Simulation summary

We ran r²SCAN on tetragonal Ba2IrZn3Sn4 (P-4m2) and found that its E_hull is 121 meV atom⁻¹, its cohesive energy Ec is 3.27 eV per atom, its DOS at the Fermi level is 0.52 per eV per atom, its γ_band is 12.2 mJ/(mol K²), its mass per unit volume is 7.55 g/cm3 and its formation energy per atom including spin-orbit coupling is -0.403 eV per atom.

When Y4Mg2C (Cmmm) is calculated with r²SCAN, the E_hull is 0.0 meV atom⁻¹, the cohesive energy Ec is 4.18 eV per atom, the DOS at the Fermi level is 0.45 per eV per atom, the γ_band is 7.49 mJ/(mol K²) and the mass per unit volume is 3.82 g/cm3.

We ran a learned potential, harmonic, at constant volume, without any electrons' part, on a structure that the potential relaxed and DFT didn't on triclinic NaBa15Sr7GdAs16 (P1) and found that its harmonic vibrational heat capacity at T = 298 K using a machine-learning force field (MLFF) is 972 J/(mol K).

We ran r²SCAN on tetragonal Ru2WSi (P4/mmm) and found that its E_hull is 0.0 meV atom⁻¹, its cohesive energy Ec is 6.67 eV per atom, its DOS at the Fermi level is 0.50 per eV per atom, its γ_band is 4.68 mJ/(mol K²), its mass per unit volume is 12.77 g/cm3 and its formation energy per atom including spin-orbit coupling is -0.357 eV per atom.